Formula & Space group & Theory & Remark & Result \\
\hline
PdAuCuIn & P-1 & GGA-PBEsol & - & unit cell volume (Z = 1) 62.71 Å³ \\
BeCu2I4 & I-42m & GGA-PBEsol & - & unit cell volume 395.4 Å³; number of atoms in the cell 14; volume per atom 28.24 Å³ \\
Heusler MnCo2Ge & - & GGA-PBEsol & - & unit cell volume (Z = 4) 180.6 Å³ \\
Ag5Al4 & P63/mcm & EAM (force field) & - & unit cell volume 318.7 Å³; number of atoms in the cell 18 \\
Ca3La6BC2Pb3 & C2/m & MACE-MPA-0 (machine-learned potential) & - & unit cell volume (30 atoms) 841.4 Å³; volume per atom 28.05 Å³ \\
C54 titanium digermanide & - & GGA-PBEsol & - & unit cell volume (Z = 8) 371.6 Å³ \\
Zn2MoO4(TeO3) & P2_1 & revPBE+D3 & D3 may have made this false & unit cell volume (22 atoms) 313.1 Å³ \\
NdNiGe3 & Cmmm & r²SCAN & - & unit cell volume 373.6 Å³; number of formula units Z 4 \\
AgAuLiPO4 & I-4 & vdW-DF3-opt1 & - & unit cell volume 196.0 Å³; number of formula units Z 2; volume per atom 12.25 Å³ \\
Sc2(SO4)3 (scandium sulfate) & R-3c & r²SCAN & - & unit cell volume (hexagonal axes, 102 atoms) 1515 Å³ \\
Zr3CoZn2 & P4/mmm & r²SCAN & - & unit cell volume (6 atoms) 106.6 Å³; volume per atom 17.76 Å³ \\
Ta2WCu & Fm-3m & rMS-RPBEl & - & unit cell volume 255.8 Å³; number of atoms in the cell 16 \\
Cr4Mn2CAs & P-3m1 & HSE06 & - & unit cell volume (8 atoms) 89.02 Å³ \\
Ag2SnSTe2 & Cmc2_1 & GGA-PBEsol & - & unit cell volume 697.8 Å³; number of formula units Z 4 \\
Zr6CN3 & R3 & r²SCAN & - & unit cell volume (hexagonal axes, 30 atoms) 441.3 Å³ \\
MgNa2SnTe4 & I-4 & rev-vdW-DF2 & - & unit cell volume (16 atoms) 588.0 Å³ \\